Computed values

Formula; Symmetry; Case; Functional; Remark; Result
Li₄TaNb₃O₁₂; R3, #146; CB electrons; r2SCAN with spin–orbit coupling; -; "Seebeck coefficient α for a doping density of 1e+18/cm³ at 600 K -798 uV/K; Seebeck coefficient α for a doping density of 1e+19/cm³ at 600 K -600 uV/K; Seebeck coefficient α for a doping density of 1e+20/cm³ at 600 K -402 uV/K; Seebeck coefficient α for a doping density of 1e+21/cm³ at 600 K -207 uV/K"
Mg₃NiPd₂In₃; P6̄2m, #189; -; r2SCAN; -; "interband ε_2 at 3 eV 13; interband ε_2 at 5 eV 4.5"
Ti7P4; C2/m; -; r2SCAN; -; volume 14.8 Å³/atom
HfPdSi; Pnma, #62; -; PBEsol; without LO-TO splitting; highest optical phonon frequency at Γ 369 cm-1